DFT results

## Ce10S19 [P42/n]
DFT (r2SCAN) results
d_NN(S–S): 2.13 angstrom
d_NN(Ce–S): 2.87 angstrom

## LaY2GaC [P4/mmm]
DFT (r2SCAN) results
remark: metallic, and in good metals electrons carry most of the heat
B/G ratio: 1.31
P-wave velocity V_P: 5.19 km/s
shear wave velocity: 3.20 km/s
average elastic wave velocity v_m: 3.53 km/s
Debye temperature (Θ_D): 361 K
κ_L,min: 0.76 W m⁻¹ K⁻¹

## CsNaNbF6 [P-31c]
r²SCAN shifted to the HSE06 gap results
calculated optical absorption onset relative to E_g: 5.54 eV
photon energy at which the direct absorption coefficient reaches 10 μm⁻¹: 8.32 eV
direct contribution to the absorption coefficient at 589 nm: 0.00 per μm
limiting efficiency of a 0.5-micrometre-thick solar cell based on the direct absorption spectrum: 0.5 %

## TiRuGe [No. 46], holes
HSE06 + SOC results
Seebeck coefficient at 600 K and a carrier concentration of 1e+18 cm⁻³: 4 uV/K
Seebeck coefficient at 600 K and a carrier concentration of 1e+19 cm⁻³: 4 uV/K
Seebeck coefficient at 600 K and a carrier concentration of 1e+20 cm⁻³: 5 uV/K
Seebeck coefficient at 600 K and a carrier concentration of 1e+21 cm⁻³: 7 uV/K